DFT results

formula, space group, method, remark, result
CsRbPaF7, P2/c, r2SCAN+rVV10, -, net moment 0.00 μB/formula unit
lithium indium aluminum selenide Li₂InAlSe₄, Pc, r2SCAN+rVV10, -, net moment m per formula unit 0.00 μB
KTa₆Ni₃₀Cu₆Te₆, Cmmm, r2SCAN+rVV10, -, net magnetisation 0.00 μB per formula unit
skutterudite UPt₄Ge₁₂, -, DFT-r2SCAN, the magnetic order is undecided, magnetic moment 2.12 μB per formula unit
Sc2PtAs, Cmcm, DFT-r2SCAN, -, net magnetisation 0.00 μB per formula unit
RbK₂NaIn₄O₈, R-3m, r2SCANh, -, total spin moment 0.00 μB/formula unit
rhodium ruthenium oxide RhRuO₄, I4₁md, DFT-r2SCAN, -, net magnetic moment 0.00 μB/formula unit
intermetallic Fe₃CoPdCu, Amm2, DFT-PBE, another spin order may be lower, total magnetic moment 9.99 μB/formula unit
RbK2PtGe4, Pmmn, r2SCAN+rVV10, -, net magnetisation 0.00 μB per formula unit
gadolinium cobalt silicide GdCo₉Si₄, I4/mcm, DFT-r2SCAN, -, magnetic moment 17.11 μB per formula unit
manganese vanadium germanide Mn₂VGe, Fm-3m, DFT-r2SCAN, -, net magnetisation 4.94 μB per formula unit
γ′-Fe4N, Pm-3m, DFT-r2SCAN, -, net magnetic moment 10.88 μB/formula unit
CdAl₂SiN₄, Cmc2₁, r2SCAN+rVV10, -, magnetic moment 0.00 μB per formula unit
intermetallic Ti₅CuSn₃, P6₃/mcm, DFT-PBE, -, net moment m per formula unit 0.00 μB
Mg6CrS8, Fm-3m, DFT-r2SCAN, -, total spin moment 2.34 μB/formula unit
VO2, Pnma, DFT-PBEsol, -, net moment 0.99 μB/formula unit
nickel manganese oxide Ni₂Mn₃O₈, R-3m, r2SCAN+U, -, total spin moment 9.00 μB per formula unit
barium aluminum manganese oxide BaAl₂Mn₂O₈, P-3, DFT-PBEsol, another spin order may be lower, total spin moment 6.00 μB/formula unit
Ti2NbGa, Cmcm, DFT-r2SCAN, -, net moment m per formula unit 0.00 μB
Nd2BiTe4, Imma, r2SCAN+rVV10, 4f moments left out, magnetic moment per formula unit 0.00 μB
Ra2SbBr, R-3m, HSEsol, -, magnetic moment 0.00 μB/formula unit
orthorhombic perovskite CaTiO₃, -, r2SCAN+U, -, net magnetic moment 0.00 μB/formula unit
manganese zinc nitride Mn₃ZnN, Pm-3m, DFT-PBE, -, net moment 0.00 μB/formula unit
La2Bi4O9, C2, r2SCAN+rVV10, -, total spin moment 0.00 μB/formula unit